Crystal; Symmetry; Theory; Result
B1 BaS; -; DFT (r2SCAN); unit-cell volume (Z = 4) 268.5 Å³
Bi2PbTiO6; Pmm2; SCAN; unit-cell volume (10 atoms) 168.0 Å³
BaCa2Zn2; Cmmm; DFT (r2SCAN); "unit-cell volume 335.6 Å³; number of atoms in the cell 10"
Sc2FeGa4Ge2; I4/mmm; GAM; "unit-cell volume (Z = 2) 313.2 Å³; volume per atom 17.40 Å³"
MnRh3Ga4; I4/mmm; DFT (r2SCAN); "unit-cell volume 219.0 Å³; number of atoms in the cell 16; volume per atom 13.69 Å³"
Pr2RhPt3; R-3m; DFT (r2SCAN); unit-cell volume (hexagonal axes, Z = 3) 348.3 Å³
Zr2ZnAl; Pmmm; DFT (LDA); "unit-cell volume 71.27 Å³; number of formula units Z 1"
K2SeBr6; I4/mmm; r²SCAN+rVV10; unit-cell volume (18 atoms) 555.4 Å³
Ta2CN; P3m1; r²SCAN+rVV10; "unit-cell volume 53.55 Å³; number of formula units Z 1; volume per atom 13.39 Å³"
Ba2Pt6ZnB; R-3m; DFT (r2SCAN); "unit-cell volume (hexagonal axes) 584.4 Å³; number of formula units Z 3"
LaFe4Si2; I4/mcm; DFT (r2SCAN); "unit-cell volume (28 atoms) 420.0 Å³; volume per atom 15.00 Å³"
Ta3Nb2CN4; P3m1; DFT (PBEsol); unit-cell volume (10 atoms) 107.5 Å³
Li2BeSiO4; Pc; DFT (r2SCAN); unit-cell volume (Z = 2) 140.5 Å³
ordered Sr0.75Ca0.25Mg2; P3m1; DFT (PBEsol); "unit-cell volume 356.7 Å³; number of atoms in the cell 12"
ordered In0.25Al0.75P0.75Sb0.25; R3m; r²SCAN+D4+SOC; unit-cell volume (hexagonal axes, 24 atoms) 567.1 Å³
ZrSiO4; F-43m; SevenNet-0 (machine-learned potential); "unit-cell volume 575.8 Å³; number of atoms in the cell 24"
HfGe5N8; F-43m; mBEEF; "unit-cell volume 585.2 Å³; number of atoms in the cell 56"
Cs2RbAsF6; Fm-3m; vdW-DF3-opt1; "unit-cell volume 819.1 Å³; number of atoms in the cell 40"
TaZr2TiN4; Pmm2; GAM; unit-cell volume (Z = 1) 89.57 Å³
HfTi3Mn3Ir; Pmmm; DFT (PBEsol); "unit-cell volume 110.4 Å³; number of atoms in the cell 8"
chalcopyrite MgSnAs2; I-42d; DFT (PBE); unit-cell volume (16 atoms) 456.8 Å³
Ta6NiPt3; Amm2; HSE12s; "unit-cell volume (20 atoms) 329.5 Å³; volume per atom 16.48 Å³"
Ti2FeF9; P-3m1; CHGNet 0.3.0 (machine-learned potential); unit-cell volume (Z = 1) 188.1 Å³
bcc In; -; DFT (r2SCAN); unit-cell volume (2 atoms) 53.37 Å³
V3Ag; Pm-3n; DFT (PBEsol); "unit-cell volume 111.2 Å³; number of formula units Z 2"
La3As4; P2/c; r²SCAN+rVV10; unit-cell volume (Z = 8) 1579 Å³
La3Th2Ge3; P63/mcm; DFT (r2SCAN); "unit-cell volume 468.6 Å³; number of atoms in the cell 16"
K3SmGa3B12S12I; P6322; revTPSS; "unit-cell volume 1358 Å³; number of atoms in the cell 64"
YS2; C2/m; r²SCANh; "unit-cell volume 275.0 Å³; number of atoms in the cell 12"
zinc-blende MgSe; -; rSCAN; "unit-cell volume 209.0 Å³; number of formula units Z 4; volume per atom 26.13 Å³"
AgCuGa2; I-4m2; DFT (r2SCAN); "unit-cell volume 122.2 Å³; number of formula units Z 2; volume per atom 15.27 Å³"
luzonite AlGa3As4; P-43m; DFT (PBE); unit-cell volume (8 atoms) 191.1 Å³